Computed values

| Formula | Space group | Functional | Result |
|---|---|---|---|
| C12H30O24Sm2 | P-1 | r2SCAN+rVV10 | average partial charge on samarium by Bader partitioning 2.34 e; average partial charge on hydrogen by Bader partitioning 0.53 e; average partial charge on carbon by Bader partitioning 0.84 e; average partial charge on oxygen by Bader partitioning -1.28 e |
| cubic Y-Rh-Ag-In compound YRhAgIn | F-43m, No. 216 | r²SCAN | average partial charge on yttrium by Bader partitioning 1.68 e; average partial charge on rhodium by Bader partitioning -1.23 e; average partial charge on silver by Bader partitioning -0.61 e; average partial charge on indium by Bader partitioning 0.16 e |
| rhombohedral Ba8RhAs3Br4 | R-3m, No. 166 | r2SCAN+rVV10 | average partial charge on barium by Bader partitioning 1.32 e; average partial charge on rhodium by Bader partitioning -1.61 e; average partial charge on arsenic by Bader partitioning -1.84 e; average partial charge on bromine by Bader partitioning -0.86 e |
| orthorhombic Cs2CoPt2Se4 (cesium cobalt platinum selenide) | Fmmm, No. 69 | r2SCAN+rVV10 | average partial charge on cesium by Bader partitioning 0.79 e; average partial charge on cobalt by Bader partitioning 0.54 e; average partial charge on platinum by Bader partitioning -0.11 e; average partial charge on selenium by Bader partitioning -0.48 e |
| triclinic C8H12BiCu2I5N4 | P-1, No. 2 | r2SCAN+rVV10 | average partial charge on bismuth by Bader partitioning 1.19 e; average partial charge on copper by Bader partitioning 0.65 e; average partial charge on carbon by Bader partitioning 0.51 e; average partial charge on nitrogen by Bader partitioning -1.39 e; average partial charge on hydrogen by Bader partitioning 0.11 e; average partial charge on iodine by Bader partitioning -0.46 e |
| monoclinic Y-Pd-Au compound Y2Pd5Au5 | C2/m, No. 12 | r²SCAN | average partial charge on yttrium by Bader partitioning 1.80 e; average partial charge on palladium by Bader partitioning -0.24 e; average partial charge on gold by Bader partitioning -0.48 e |
| Li2UZr2S6 | C2/m | r²SCAN | average partial charge on lithium by Bader partitioning 0.91 e; average partial charge on uranium by Bader partitioning 1.94 e; average partial charge on zirconium by Bader partitioning 2.04 e; average partial charge on sulfur by Bader partitioning -1.31 e |
| rhombohedral gadolinium gallium borate | R32, No. 155 | r²SCAN | average partial charge on gadolinium by Bader partitioning 2.26 e; average partial charge on gallium by Bader partitioning 2.09 e; average partial charge on boron by Bader partitioning 2.43 e; average partial charge on oxygen by Bader partitioning -1.52 e |
| cubic Cs2NaInH6 (cesium sodium indium hydride) | Fm-3m, No. 225 | r²SCAN | average partial charge on cesium by Bader partitioning 0.75 e; average partial charge on sodium by Bader partitioning 0.84 e; average partial charge on indium by Bader partitioning 1.21 e; average partial charge on hydrogen by Bader partitioning -0.59 e |
| triclinic C7H15BF3N3O3S | P-1, No. 2 | r2SCAN+rVV10 | average partial charge on fluorine by Bader partitioning -0.68 e |
| Sr3InN3 | P63/m | r²SCAN | average partial charge on strontium by Bader partitioning 1.44 e; average partial charge on indium by Bader partitioning 0.93 e; average partial charge on nitrogen by Bader partitioning -1.75 e |
| tetragonal Cs3Sr2Br7 (cesium strontium bromide) | I4/mmm, No. 139 | r2SCAN+rVV10 | average partial charge on cesium by Bader partitioning 0.88 e; average partial charge on strontium by Bader partitioning 1.56 e; average partial charge on bromine by Bader partitioning -0.82 e |
| monoclinic Eu2(C4O4)2(C2O4)·4H2O | P2_1/c, No. 14 | r2SCAN+rVV10 | average partial charge on europium by Bader partitioning 2.18 e; average partial charge on hydrogen by Bader partitioning 0.63 e; average partial charge on carbon by Bader partitioning 1.07 e; average partial charge on oxygen by Bader partitioning -1.26 e |
| BaAuIn2Si | I4mm | r²SCAN | average partial charge on barium by Bader partitioning 1.28 e; average partial charge on gold by Bader partitioning -1.18 e; average partial charge on indium by Bader partitioning 0.22 e; average partial charge on silicon by Bader partitioning -0.55 e |
| K2TlRh3F12 | R-3m | r²SCAN | average partial charge on potassium by Bader partitioning 0.93 e; average partial charge on thallium by Bader partitioning 0.90 e; average partial charge on rhodium by Bader partitioning 1.69 e; average partial charge on fluorine by Bader partitioning -0.65 e |
| monoclinic PuBr2Cl6 | C2/c, No. 15 | r2SCAN+rVV10 | average partial charge on plutonium by Bader partitioning 2.23 e; average partial charge on bromine by Bader partitioning 0.20 e; average partial charge on chlorine by Bader partitioning -0.44 e |